First-principles data

Compound & Space group & System & Theory & Remark & Result \\
\hline
GeP$_2$ & Pbam & - & HSE06 & - & theoretical layer band gap 2.06 eV \\
CuUCl$_6$ & C2/m & - & r2SCAN+U+rVV10 & - & sizes of spin moments (with spin-orbit coupling, U) 1.02 μB; net spin moment (with spin-orbit coupling) 0.93 μB per formula unit \\
Sr$_3$Pt$_2$Sn$_4$ & C2/m & - & r2SCAN & - & permittivity at 633 nm (ε1) 0.89; permittivity at 633 nm (ε2) 13 \\
CaAgP & P6$_3$/mmc & - & PBEsol & - & density 4.91 g/cm³; energy above competing phases 36 meV/atom \\
Sr$_2$CuZn$_2$P$_3$ & P6$_3$/mmc & - & HSE06 + spin-orbit coupling & - & undoped Seebeck coefficient (a, 600 K) 292 μV/K; undoped Seebeck coefficient (a, 900 K) 173 μV/K \\
RbKVSeS$_2$ & C2/m & - & r2SCAN + spin-orbit coupling & - & valence spin splitting 0.00 meV; valence spin splitting coefficient α 0.00 eV Å; conduction spin splitting 0.00 meV; conduction spin splitting coefficient α 0.00 eV Å \\
SiO$_2$ & I$\bar{4}$2d & aluminum substitutional on silicon, defect formation energy minimized over growth conditions & r2SCAN with HSE06 band edges & further charges may be stable & formation energy with Fermi level at valence band top (charge 0) 1.66 eV; formation energy with Fermi level at valence band top (charge -1) 4.65 eV \\
langasite-type La$_3$Ga$_5$SnO$_{14}$ & - & fluorine substitutional on oxygen, 2d position, fractional coordinates 1/3, 2/3, 0.82, growth conditions that best promote this defect & r2SCAN with HSE06 band edges & By its imaginary polar vibration the perfect crystal would distort at 0 K, and these numbers are for the undistorted form & formation energy with Fermi level at valence band top (charge +1) -2.70 eV; formation energy with Fermi level at valence band top (charge 0) 2.22 eV; formation energy with Fermi level at valence band top (charge -1) 5.92 eV \\
Na$_4$Sm$_3$BiSe$_8$ & R$\bar{3}$m & - & r2SCAN+rVV10 & - & distance to the next valence band 0.00 eV \\
Ag$_2$AuGe$_2$Si$_3$P$_6$(201) & Cm & - & r2SCAN & may be polar & surface energy 1.03 J/m2 \\
Cu$_8$Ge$_2$As & Immm & - & r2SCAN & - & mean Bader charge (Cu) 0.10 e; mean Bader charge (Ge) -0.18 e; mean Bader charge (As) -0.48 e \\
KBaPO4 & Pnma & (001) surface, ending in Ba over 2 O & r2SCAN & - & tensile surface stress averaged over directions 0.1 N/m \\
RbLaGe$_2$Cl$_8$ & P$\bar{1}$ & - & r2SCAN+rVV10 & - & distance to the next valence band 0.01 eV \\
Ni$_5$InAs & P4/mmm & - & r2SCAN & - & shear modulus 70.5 GPa; Young's modulus 186 GPa; Poisson ratio 0.32; density 8.96 g/cm³; hydrostatic bulk modulus 175 GPa; universal anisotropy index 0.25 \\
Ba$_6$GaBiSb & P$\bar{6}$ & - & HSE06 & doubtful: it includes the strain energy of another functional's geometry & energy of mixing from Ba6GaSb2 and Ba6GaBi2 in the P-62m structure 0.412 meV/atom \\
MgLa$_2$Li$_3$Al$_4$ & P$\bar{4}$m2 & lattice fixed to that of MgLa$_2$Zn$_3$Al$_4$ & r2SCAN+SOC & - & density of states within about 0.2 eV of the Fermi level 0.810 states/eV per atom \\
Mg$_5$Ag$_{12}$Al$_2$ & C2/m & - & r2SCAN & - & field gradient Vzz (Al) -0.62 ×10²¹ V/m²; field gradient's asymmetry (Al) 0.49; quadrupole coupling size (Al) 2.19 MHz; highest NQR line (Al) 0.630 MHz \\
LiScNiSn & F$\bar{4}$3m & - & PBEsol & - & lowest optical phonon at the zone centre (negative if imaginary) 170.7 cm⁻¹; birefringence (extraordinary less ordinary index) 0.000 \\
Cu$_2$NiTeO$_5$ & C2/m & - & r2SCAN+U & the magnetic order is undecided & largest atomic moment 1.68 μB; magnetisation 0.00 T; lead of parallel spins over the best other order -0.8 meV per magnetic atom \\
NbNi$_8$ & - & (100)-cut slab, ~11 Å slab cut parallel to {110} of the cubic parent structure, with Cu occupying the outermost Ni sites & LDA & doubtful: the smearing may have much effect on the result & net moment 0.00 μB/atom \\
Sr$_8$CuAu$_2$ & C2/m & - & r2SCAN & - & resistivity times mean free path along worst axis 43.3 ×10⁻¹⁶ Ω m² \\
Ag$_2$CdGeTeSe$_3$ & Cm & mobile holes (h⁺) & r2SCAN + spin-orbit coupling & The undoped crystal's own electrons and holes change the coefficient by 10 μV/K or more up to 10¹⁸ per cm³ at 300 K, up to 10¹⁹ at 600 K and up to 10²⁰ at 900 K, and the second set's often at heavier doping and lower temperature too. Those values, of which some even have their sign reversed, hang on the gap, and on giving electrons and holes the same relaxation time. r2SCAN usually makes a gap too narrow. HSE06 gives these bands a gap of 0.65 eV & highest power factor over relaxation time (with a coefficient of at least 100 microvolt per K, 300 K) 12 ×10¹⁰ W/(m K² s) \\
BaAu$_2$SiSeS$_3$ & P1 & - & r2SCAN+rVV10 & - & field gradient Vzz (Se) -25.5 ×10²¹ V/m²; field gradient's asymmetry (Se) 0.60 \\
YScGa2N4 & P4mm & on the lattice of YScIn2N4 & PBEsol & - & lowest optical phonon at the zone centre (negative if imaginary) -252.1 cm⁻¹ \\